Computed values

When SrRu2O6 (P-31m) is calculated with PBE, the unit cell volume is 126.6 Å³ and the number of formula units Z is 1.

We ran LDA on Y2AlSi2 (Immm) and found that its volume of the unit cell is 193.0 Å³ and its number of formula units Z is 2.

When orthorhombic NiPt₃V₆ (No. 38) is calculated with SOGGA, the conventional cell volume is 263.8 Å³, the number of formula units Z is 2 and the volume per atom is 13.19 Å³.

We ran PBEsol on rhombohedral Co₃Th (No. 166) and found that its volume of the unit cell (hexagonal axes, Z = 9) is 506.9 Å³.

When Ru3Os (P63/mmc) is calculated with r²SCAN, the unit cell volume is 108.9 Å³ and the number of formula units Z is 2.

When monoclinic Cs₂Cu₂O₆SiTi (No. 13) is calculated with r2SCAN+rVV10, the unit cell volume (Z = 2) is 415.7 Å³.

When GaAl4Sb2N3 (C2) is calculated with r²SCAN, the unit cell volume (20 atoms) is 326.5 Å³.

We ran PBEsol on PbBi2SnO6 (P4/mmm) and found that its unit-cell volume (Z = 1) is 160.0 Å³.

When triclinic C₄GePb₂Si₂Sn (No. 1) is calculated with mBEEF, the unit cell volume is 160.8 Å³ and the number of formula units Z is 1.

When cubic Nb (No. 229) is calculated with MEAM (force field), the volume of the conventional unit cell (2 atoms) is 36.02 Å³.

We ran PET-OMat-S (machine-learned potential) on rhombohedral Al₂BaHfO₆ (No. 146) and found that its unit-cell volume (hexagonal axes) is 346.0 Å³ and its number of atoms in the cell is 30.

When orthorhombic Ag₂GeK₂S₄ (No. 70) is calculated with r²SCAN, the cell volume V is 1798 Å³, the number of formula units Z is 8 and the volume per atom is 24.97 Å³.

We ran PBEsol on wurtzite AlAs (No. 186) (remark: doubtful) and found that its unit cell volume (Z = 2) is 91.68 Å³ and its volume per atom is 22.92 Å³.

When hexagonal BBr₆I₃Nd₂ (No. 193) is calculated with r²SCAN, the unit cell volume (24 atoms) is 1003 Å³.

When monoclinic O₈Ti₃Zr (No. 6) is calculated with PBEsol, the volume of the unit cell is 144.9 Å³, the number of formula units Z is 1 and the volume per atom is 12.07 Å³.

When RbCsCd2As2 (P-3m1) is calculated with HSE06, the unit-cell volume (6 atoms) is 205.2 Å³.